Calculated properties

According to r²SCAN+U, Sr3Co2RhO9 (space group No. 5) has a bulk modulus B of 143 GPa.
At the DFT-r2SCAN level, AgZn3 (space group Pmmn) shows a bulk modulus B of 102 GPa.
At the DFT-r2SCAN level, Ti2RhIr (space group No. 123) shows a bulk modulus B of 226 GPa.
According to DFT-r2SCAN, Ce3Ni2B2N3 (space group I4/mmm) has a bulk modulus B of 159 GPa.
At the r²SCAN+rVV10 level, scheelite-type CaSeO4 shows a bulk modulus B of 94 GPa.
According to DFT-r2SCAN, Sc4NiZn2Ga (space group No. 166) has a bulk modulus B of 91 GPa.
At the r²SCAN+U level, Hg3MoO6 (space group No. 206) shows a bulk modulus B of 34 GPa.
According to DFT-r2SCAN, LaAu3Al7 (space group No. 167) has a bulk modulus B of 107 GPa.
At the DFT-r2SCAN level, Zr7Cu10 (space group No. 64) shows a bulk modulus B of 134 GPa.
According to PET-OMAD-S (machine-learned potential), SrAg2S2 (space group No. 164) has a bulk modulus B of 63 GPa.
According to DFT-r2SCAN, PtBe4Zn (space group No. 216) has a bulk modulus B of 170 GPa.
At the r²SCAN+rVV10 level, ReCd7In16Ge8As32 (space group I-42m) shows a bulk modulus B of 62 GPa.
At the DFT-r2SCAN level, Zr2Se3 (space group No. 12) shows a bulk modulus B of 71 GPa.
At the DFT-r2SCAN level, Ca2Ir2InGa3 (space group Cm) shows a bulk modulus B of 67 GPa.
According to r²SCAN+U, CrGeSbO6 (space group P42nm) has a bulk modulus B of 233 GPa.
At the r²SCAN+rVV10 level, Cd3Te2S (space group P3m1) shows a bulk modulus B of 47 GPa.